DFT results

1. KPuO2(CO3) in P63/mmc: r²SCAN (remark: without LO-TO splitting) highest-frequency Γ mode without LO–TO splitting 1481 cm-1
2. K2SbCl5 in P21/c: r2SCAN+rVV10 electron effective mass 2.00 mₑ
3. amorphous Al43Na29Si28 oxide: r2SCAN+rVV10 (remark: a learned potential made the glass; this method failed its lab check; its conductivities tend to be low) Allen-Feldman thermal conductivity at 600 K 1.08 W/m-K
4. La5Mg4Ag in P4/mmm: r²SCAN (remark: metallic, and in good metals electrons carry most of the heat) ratio of bulk modulus to shear modulus 1.88, longitudinal wave velocity 3.63 km s⁻¹, sound velocity v_T (shear mode) 2.03 km s⁻¹, Debye velocity 2.25 km s⁻¹, Debye temperature (Θ_D) 214 K, glass limit of κ_lat 0.44 W/m-K
5. Hf2NbTe2 in I4/mmm: r2SCAN+rVV10 intraband plasma frequency 3.53 eV, Fermi velocity v_F (rms) 5.07 ×10⁵ m/s, electrical resistivity times electron MFP 21.1 ×10⁻¹⁶ Ω m², ω_p,min 1.98 eV, maximum Drude plasma frequency 4.09 eV, ρλ along the most favorable axis 16.0 ×10⁻¹⁶ Ω m²
6. KAcSnBr6 in P42nm: r2SCAN+rVV10 ΔH_f -1.68 eV atom⁻¹
7. LiLaNi in Cmcm: r²SCAN V/N 23.0 Å^3/atom
8. BaPdSb in P-6m2: GGA-PBEsol minimum optical phonon frequency ω_min at the Γ point (imaginary modes negative) 68.93 cm-1, mean free path of electrons at 300 K 5.481 nm
9. Cd3BeTe4 in I-42m, electrons in the conduction band: HSE06 + spin-orbit coupling max. power factor/τ (Seebeck magnitude ≥ 100 μV/K, T = 600 K) 3.8 ×10¹⁰ W/(m K² s), max. power factor/τ (Seebeck magnitude ≥ 100 μV/K, T = 900 K) 8.9 ×10¹⁰ W/(m K² s)
10. CuSn2SbTe3Se in R3m: r²SCAN decomposition energy ΔE_d (compound minus competing phases) 52 meV per atom
11. Ti8CoAu3 in P4/mmm: r²SCAN Ti-3d N(E_F) per eV per Ti atom 0.49, Co-3d N(E_F) per eV per Co atom 0.20, Au-5d N(E_F) per eV per Au atom 0.074
12. BaCaTi2O6 in Pmm2: HSE calculated band gap 3.77 eV
13. CsKCo2Br6 in C2/c: r2SCAN+U+rVV10 largest sphere-integrated spin magnetic moment 2.59 μB, mean spin-splitting energy over the uppermost 1 eV of the occupied bands 0.018 eV, avg. spin splitting (CBM to CBM + 1 eV) 0.007 eV
14. orthorhombic barium carbonate in Pnma: r²SCAN occupation n_5p per Ba atom 6.0, occupied Ba 5p band center relative to the valence band maximum -10.46 eV, occupation n_2p per C atom 1.4, occupied C 2p band center relative to the valence band maximum -5.64 eV, occupation n_2p per O atom 4.9, occupied O 2p band center relative to the valence band maximum -2.83 eV
15. LaMn2AsN2 in P21/m: r²SCAN occupation n_4s per As atom 1.6, As 4s-band center vs. E_F (occupied states) -11.55 eV, occupation n_4p per As atom 3.6, As 4p-band center vs. E_F (occupied states) -3.53 eV, occupation n_2p per N atom 4.0, N 2p-band center vs. E_F (occupied states) -4.14 eV
16. Cr2IrB2 in Immm: r²SCAN L* 78, colour parameter a* -1, CIELAB b* -1, metric chroma C*_ab 2
17. Mg2Ir2Al in Immm, neutral Ir vacancy defect (v_Ir), pure-element reservoirs, 30-atom supercell: GGA-PBEsol formation energy 1.62 eV
18. Mg3GeSe4 in I-42m, lattice fixed to that of Mg3SnSe4: GGA-PBEsol (remark: without LO-TO splitting) highest-frequency Γ mode without LO–TO splitting 263 cm-1
19. SmOs4B4 in P42/n: r²SCAN V_zz at the B nucleus 1.50 ×10²¹ V/m², absolute value of the nuclear quadrupole coupling constant of boron 1.47 MHz, highest ν_NQR(B) 0.753 MHz
20. CdZnSSe in P-6m2: mBEEF ΔH_f -0.42 eV atom⁻¹
21. Pnma GeSe(100) on R-3m SrZrN2(10-14): r2SCAN+rVV10 work of separation (WoS) 0.92 J/m^2, shortest distance across the interface 1.85 Å, potential step due to the interface dipole 1.62 eV
22. ThCd2 in P6/mmm, (10-11) surface plane, film 10.6 angstroms in thickness: r²SCAN mean nearest-neighbour (NN) spacing 3.049 Å, geometric slab thickness excluding atomic radii 8.725 Å, shortest interatomic distance 2.922 Å
23. Ba2IrZnN in P4/mmm, +2% uniaxial strain along [110]: r²SCAN minimum optical phonon frequency ω_min at the Γ point (imaginary modes negative) 26.73 cm-1
24. largely disordered AuZr on amorphous HfO2 with 4.5 O/nm² between them: r²SCAN (remark: a learned potential made the glass; this method failed its lab check) Φ_m,eff 3.764 eV
25. NaCl-type ThGe: r²SCAN occupation n_6d per Th atom 2.7, Th 6d-band center vs. E_F (occupied states) -1.95 eV, occupation n_5f per Th atom 0.4, Th 5f-band center vs. E_F (occupied states) -1.17 eV, occupation n_4s per Ge atom 1.3, Ge 4s-band center vs. E_F (occupied states) -7.67 eV
26. Pb2UO2(PO4)2 in P-1: phonons at Γ and the response to a field (r2SCAN) zero-frequency dielectric constant ε(0) given to AMSET 12.6, effective polar-mode energy E_po 38 meV
27. BaY2S4 in Cmcm: r2SCAN and r2SCAN+rVV10 high-frequency dielectric constant 5.55, ionic dielectric constant ε_ion 9.63, optical index n 2.36, birefringence 0.042, electronic zero-frequency reflectivity R(0) 0.163, electronic part of the polarisability (α_el) 25.8 Å³ per formula unit
28. TiW3N4 in Pm-3m, Ti 2p core level, reference: titanium, in space group 194: r²SCAN binding energy relative to the Fermi level 454.86 eV, XPS binding energy shift 1.06 eV, initial-state contribution to the core-level shift 1.29 eV, BE shift due to core-hole screening -0.23 eV
29. Y2Fe3 in Cmce: r²SCAN G 32.6 GPa, elastic modulus 85.3 GPa, Poisson coefficient 0.31, mass per unit volume 6.02 g/cm3, bulk modulus (K) 74.3 GPa, universal anisotropic index 0.36
30. VRh in Pm-3m: GGA-PBEsol (remark: doubtful: the cell is unstable against strain in DFT) elastic constant C11 157.3 GPa, elastic constant C12 267.0 GPa, elastic constant C44 97.95 GPa
31. Ga3O3N in P-6: r²SCAN distance between the nearest gallium and nitrogen atoms 1.82 Å, distance between the nearest gallium and oxygen atoms 1.87 Å
32. Y3ScO6 in R-3, Zr at the Y position (Zr_Y), under the most favorable growth conditions for the defect: r2SCAN with HSE06 band edges (remark: further charges may be stable) formation energy in the +1 charge state with the Fermi level at the valence band maximum -4.28 eV